Calculated properties

According to DFT (LDA), trippkeite copper(II) metaarsenite (remark: from a calculation that gave no moduli) has an elastic stiffness constant C11 of 39.8 GPa, an elastic stiffness constant C12 of 37.8 GPa, an elastic stiffness constant C13 of 22.8 GPa, an elastic stiffness constant C33 of 149 GPa, an elastic stiffness constant C44 of 0.0 GPa and an elastic stiffness constant C66 of 28.1 GPa.
At the MS-B86bl level, Ca2CdPt4Ge3 (P-4m2, #115) shows a formation energy per atom of -0.75 eV/atom.
According to DFT (r2SCAN), Ti3Mo3PtAl (R3, #146) has a lattice parameter a of 7.059 Å and a c of 8.657 Å.
At the DFT (r2SCAN) level, LaNi2Sn2 (P21/m, #11) shows an absorption cross section per unit volume of a small sphere in water from 400 to 700 nm of 19 μm²/μm³ and an absorption cross section per unit volume of a small sphere in water from 700 to 1350 nm of 8.0 μm²/μm³.
At the hybrid DFT (HSE06) level, Al2CS (P-4m2, #115) ([001]–[110] shear strain: +2.25%) shows a computed lowest direct bandgap of 2.282 eV.
According to r2SCAN+U, Zn9Mn3(PO4)8 (P-1, #2) has an average Zn Bader charge of 1.42 e, an average Mn Bader charge of 1.62 e, an average P Bader charge of 3.88 e and an average O Bader charge of -1.52 e.
At the r2SCAN+rVV10 level, NaPb2LaS4 (I4/mmm, #139) (300 K) shows a phonon thermal conductivity along the a axis of 2.4 W/(m·K), a κ_lat (b axis) of 2.4 W/(m·K) and a lattice thermal conductivity along [001] of 2.0 W/(m·K).
At the DFT (LDA) level, Ta5V5Ge6 (Amm2, #38) shows a DOS within ~0.4 eV of E_F of 0.697 states/eV per atom.
At the DFT-PBEsol level, ordered TaRhGa0.5Al0.5 (P-6m2, #187) shows a DOS within ~0.2 eV of E_F of 0.515 states/eV per atom, an isotropic shear modulus μ (Hill approximation) of 61.42 GPa, a Young's modulus E in the Hill approximation of 168.0 GPa, an elastic stiffness constant C11 of 350.7 GPa, an elastic stiffness constant C12 of 169.0 GPa and an elastic stiffness constant C13 of 127.2 GPa.
According to DFT (r2SCAN), Ni15Cu4Ga (P4/mmm, #123) has a mean atomic volume of 10.8 Å3/atom.
According to DFT (r2SCAN), KNbS2 (P63/mmc, #194) (600 K) has a κ_L of 5.6 W/(m·K), an isotopically pure lattice thermal conductivity of 5.6 W/(m·K), a lattice thermal conductivity including grain-boundary scattering (100 nm grains) of 4.3 W/(m·K), a lattice contribution to the thermal diffusivity of 2.8 mm²/s, a volumetric heat capacity at constant volume of 1.99 MJ/(m³ K) and a heat-capacity-weighted anharmonic phonon linewidth as a percentage of frequency of 1.7.
At the r2SCAN and r2SCAN+rVV10 level, ordered Mg0.5Cd0.5Te (Cm, #8) shows an index of refraction (polarization at polar angle 55° from z, azimuth 0° from x) of 2.450, an index of refraction (polarization at polar angle 35° from z, azimuth 180° from x) of 2.454 and a refractive index n_b (E ∥ b) of 2.468.
At the r2SCAN with HSE06 band edges level, Al on Ga's site in CuPt-ordered GaAlAs2 (R3m) (in the growth that favours it most) shows an energy of defect formation with the Fermi level at the gap centre of 0.02 eV.
According to r2SCAN+rVV10, Li2CaIrCl8 (P-1, #2) has a formation energy per atom of -1.65 eV/atom.
At the DFT (r2SCAN) level, LiHF2 (R-3m) shows an asymmetry parameter of the electric field gradient at F of 0.00.
At the DFT (r2SCAN) level, Sr2EuMoO6 (P21/c) shows an elastic modulus c46 of 7.3 GPa.
At the r2SCAN with HSE06's shift level, amorphous Al80Ca20 oxynitride with 41% N (remark: a learned potential made the glass) shows a computed E_Tauc of 4.374 eV and a RI at 633 nm of 1.875.
At the DFT (r2SCAN) level, BiB2O4(OH) (P31, #144) shows an elastic modulus c11 of 193 GPa, an elastic modulus c12 of 55.0 GPa, an elastic modulus c13 of 65.4 GPa, an elastic modulus c33 of 149 GPa, an elastic modulus c44 of 40.0 GPa and an elastic modulus c14 of -0.3 GPa.
At the DFT (r2SCAN) level, VFeCoGa (P4/nmm, #129) (remark: doubtful: the cells may be in different spin or electronic states, so their differences needn't come from the stated change) shows a magnetic moment per atom of 0.46 μB per atom.
At the DFT (r2SCAN) level, ZrNi9Al2 (P4/mmm) shows an unscreened plasma energy of the conduction electrons of 2.82 eV, a lowest of the three principal unscreened plasma energies of 2.33 eV, a lowest plasmon energy of 17.42 eV, a localized surface plasmon resonance quality factor −ε_1/ε_2 at 633 nm of 0.34, a solar-weighted absorptance of an optically thick sample of 37 % and a T_lum (film thickness 10 nm) of 19 %.
At the PBEsol+SOC level, Pt5AgP (P4/mmm, #123) shows a ρ (I ∥ a) at 300 K of 25 uOhm cm and a c-axis resistivity at 300 K of 33 uOhm cm.
According to r2SCAN+rVV10, Pm-3m KMgF3(100) on I4/mmm SrO2(001) has an interfacial work of separation of 0.470 J/m^2, a minimum atom–atom distance between film and substrate of 2.39 Å and a dipole-induced potential shift at the interface of 0.352 eV.
According to r2SCAN+rVV10, Nb2CSe2 (R-3m, #166) has a main component V_zz of the EFG tensor at Se of -8.61 ×10²¹ V/m² and an asymmetry parameter of the electric field gradient at Se of 0.00.
At the DFT (r2SCAN) level, LaGaIrO6 (P-31c, #163) (300 K) shows a κ_L of 3.6 W/(m·K), an isotopically pure lattice thermal conductivity of 3.6 W/(m·K), a lattice thermal conductivity including grain-boundary scattering (100 nm grains) of 2.9 W/(m·K), a lattice contribution to the thermal diffusivity of 1.5 mm²/s, a volumetric heat capacity at constant volume of 2.41 MJ/(m³ K) and a heat-capacity-weighted anharmonic phonon linewidth as a percentage of frequency of 2.4.